Simulation summary

* Au3Zn2In2 [C2/m]: r2SCAN bare intraband plasma frequency ħω_p 7.46 eV, lowest unscreened intraband plasma energy over electric-field directions 6.61 eV, energy of the lowest-lying plasmon 10.94 eV, quasi-static Q_LSPR (−ε_1/ε_2) at 633 nm 1.2, solar-weighted absorptance of an optically thick sample 22 %, visible light transmission (VLT) through a 10 nm film 24 %
* KNd₁₂Co₁₂Si₁₂ [Cmmm]: r2SCAN+rVV10 bulk modulus B 32 GPa
* Sr₅Bi₃ [P6₃/mcm]: r2SCAN+rVV10 modulus of rigidity (G) 21.9 GPa, Young's modulus E 53.3 GPa, Poisson's coefficient ν 0.21, ρ_calc 5.84 g cm⁻³, bulk modulus B 29.7 GPa, A^U 0.48; vs experiment: density 5.77 g/cm³ (Mn5Si3 type, X-ray diffraction)
* Zr2CuAu [P4mm]: r2SCAN spectral position of the reflectivity minimum 700 nm, reflectivity at the bottom of the spectral dip 50 %
* La2Pd3AuAs4 [P-4m2]: r2SCAN intensity reflection coefficient at 450 nm 48 %, intensity reflection coefficient at 550 nm 47 %, intensity reflection coefficient at 633 nm 46 %, intensity reflection coefficient at 650 nm 45 %
* NiAuSn₈ [C222], biaxially strained by -1% in the (001) plane: r2SCAN (remark: doubtful) strain energy per atom 2.202 meV/atom
* YMoGe [P4/nmm], on the lattice of YTaGe: HISS (remark: doubtful) softest optical mode frequency at q = 0 (negative if unstable) 87.70 cm^-1
* InAl₄NSb₄ [I-4], external pressure of 1 GPa: r2SCAN elastic stiffness constant C13 56.79 GPa, elastic stiffness constant C33 105.9 GPa, elastic stiffness constant C44 49.43 GPa, Poisson's ratio (Voigt–Reuss–Hill average) 0.280, polycrystalline longitudinal sound velocity 4.995 km/s, polycrystalline shear wave velocity 2.763 km/s
* ordered Sn₀.₅Ge₀.₄Si₀.₁ [Imm2], external pressure of 6 GPa: vdW-DF-C09 D(E) averaged from about 0.2 eV below to about 0.2 eV above E_F 0.061 states/eV per atom
* Ca₄Fe₅VO₁₄ [Pma2]: r2SCAN ρ_calc 3.57 g cm⁻³, formation energy ΔE_cp relative to the most competing phases 76 meV/atom, cohesive energy 5.52 eV/atom
* La₄PdZn [F-43m]: r2SCAN 5d-projected local density of states at the Fermi level per eV per lanthanum atom 1.06, 4f-projected local density of states at the Fermi level per eV per lanthanum atom 0.11, 4d-projected local density of states at the Fermi level per eV per palladium atom 0.15, 3d-projected local density of states at the Fermi level per eV per zinc atom 0.011
* WCoSn [F-43m]: r2SCAN degree of current spin polarization (negative when minority-spin dominated) 93 %, lowest intraband plasma frequency over all polarization directions 2.91 eV, highest Drude plasma frequency along any direction 2.91 eV, electron mean free path–resistivity product λρ_0 13.0 10⁻¹⁶ Ω m², resistivity × electron MFP, best axis 13.0 10⁻¹⁶ Ω m², resistivity scaling figure of merit ρ_0 × λ (worst axis) 13.0 10⁻¹⁶ Ω m²
* Sr₂Pt₃ZnGe₄ [P-4m2]: r2SCAN main component V_zz of the EFG tensor at Sr 2.11 ×10²¹ V/m², η of the EFG at Sr 0.80, magnitude of C_Q(Sr) 15.6 MHz, max. NQR freq. (Sr) 2.46 MHz, main component V_zz of the EFG tensor at Zn -1.25 ×10²¹ V/m², η of the EFG at Zn 0.00
* junction between In₀.₃₁₂₅Ga₀.₆₈₇₅P and In₀.₄₃₇₅Al₀.₅₆₂₅P (substrate: GaAs(001)): HSE06 + SOC E_c(In₀.₄₃₇₅Al₀.₅₆₂₅P) - E_c(In₀.₃₁₂₅Ga₀.₆₈₇₅P) -0.155 eV, E_v(In₀.₃₁₂₅Ga₀.₆₈₇₅P) - E_v(In₀.₄₃₇₅Al₀.₅₆₂₅P) 0.371 eV, calculated E_g(In₀.₃₁₂₅Ga₀.₆₈₇₅P) 1.960 eV, calculated E_g(In₀.₄₃₇₅Al₀.₅₆₂₅P) 2.177 eV
* Zr₃Ru [P4/mmm]: r2SCAN bulk modulus B 123 GPa
* AlVCl6 [C2/c]: r2SCAN+U+rVV10 average spin moment m_s per V site including the moments it induces 2 Bohr magnetons
* Zr2Pd9Cu [P4/mmm]: r2SCAN ⟨ε_2^inter⟩ (800–2500 nm) 26
* Ca₂Zn₄InAl₃ [P-4m2]: r2SCAN real permittivity ε′ at 633 nm 4.3, imaginary relative permittivity (2nk) at 633 nm 21
* Mg₃RhGa₄ [C2/m]: r2SCAN bare intraband plasma frequency ħω_p 4.92 eV, lowest unscreened intraband plasma energy over electric-field directions 4.07 eV, energy of the lowest-lying plasmon 13.99 eV, quasi-static Q_LSPR (−ε_1/ε_2) at 633 nm 0.28, solar-weighted absorptance of an optically thick sample 33 %, visible light transmission (VLT) through a 10 nm film 20 %
* CoNi2 [C2/c]: r2SCAN normalized volume derivative of the magnetic moment, (V/M)(dM/dV) 0.47, bulk modulus B 220 GPa
* Cr₄SnSe₈ [R-3m]: r2SCAN net magnetization 0.00 μB per atom
* MgRuGa₂ [Cmcm]: r2SCAN imaginary part of the dielectric constant due to interband transitions at 3 eV 14, imaginary part of the dielectric constant due to interband transitions at 5 eV 12
* Tl₂PuSbSe₄ [P2/m]: HSE06 calculated band-gap energy 1.06 eV
* K₂MgCdSb₂ [P-4m2]: PET-OMAD-S (machine-learned potential) ΔH_f -0.51 eV/atom
* Os(0001) bonded to N-terminated Ta₂N(−12−11): r2SCAN+rVV10 interface separation energy 4.36 J/m², effective work of adhesion min(W_sep, 2γ_metal) 4.36 J/m², contact angle 78.7 °, interface distance d_int 1.57 Å
* La₃CuGeSe₇ [P6₃], point defect Mg_La, Δμ at the growth limit of lowest defect ΔH_f: r2SCAN+rVV10 with HSE06 band edges (remark: further charges may be stable) defect formation energy at the valence band maximum (q = 0) 1.44 eV, defect formation energy at the valence band maximum (q = -1) 1.82 eV
* SrScZn₄ [P6/mmm]: r2SCAN average Bader charge of Sr 1.39 e, average Bader charge of Sc 1.50 e, average Bader charge of Zn -0.72 e
* C₂H₉ClFeN₃O₃S [P-1]: r2SCAN+rVV10 mean Bader basin volume V_Bader of Fe 11.2 Å³, mean Bader basin volume V_Bader of C 8.3 Å³, mean Bader basin volume V_Bader of O 17.3 Å³, mean Bader basin volume V_Bader of N 13.0 Å³, mean Bader basin volume V_Bader of H 4.0 Å³, mean Bader basin volume V_Bader of S 23.8 Å³
* scheelite HfGeO₄, point defect P_Ge, 1 of 8 replaced: HSE06 calculated widest band gap in the vicinity of the Fermi level 5.751 eV, calculated gap between the highest occupied and lowest unoccupied levels 0.000 eV
* Na₂EuMgSb₂ [Pmc2₁]: r2SCAN+rVV10 magnitude of the spin contribution to the europium magnetic moment in the presence of SOC 6.86 Bohr magnetons, net spin moment μ_S from a spin-orbit calculation 6.98 μB per formula unit
* LaNi3Sn2 [P-62m]: r2SCAN bare intraband plasma frequency ħω_p 2.49 eV, lowest unscreened intraband plasma energy over electric-field directions 1.68 eV, energy of the lowest-lying plasmon 13.80 eV, quasi-static Q_LSPR (−ε_1/ε_2) at 633 nm 0.12, solar-weighted absorptance of an optically thick sample 45 %, visible light transmission (VLT) through a 10 nm film 31 %
* (OF2)(PF5) [P1]: r2SCAN+rVV10 net magnetization 0.00 μB per atom